## SiC in P3m1, electrons
r2SCAN + SOC results
maximum power factor divided by relaxation time at room temperature: 9.3 ×10¹⁰ W/(m K² s)
maximum power factor divided by relaxation time at 600 K: 25 ×10¹⁰ W/(m K² s)
maximum power factor divided by relaxation time at 900 K: 41 ×10¹⁰ W/(m K² s)